PBEsol gives Cu2B2SSe3 (space group No. 1) a unit cell volume of 252.5 Å³ and a number of atoms in the cell of 16.
r2SCAN predicts that InGaS2 (space group No. 11) has a unit cell volume of 226.1 Å³, a number of formula units Z of 2 and a volume per atom of 28.26 Å³.
r2SCAN predicts that YScZn2 (space group No. 123) has a unit cell volume (Z = 1) of 81.94 Å³.
PBEsol gives NbMoCo (space group No. 1) a unit cell volume (12 atoms) of 172.4 Å³.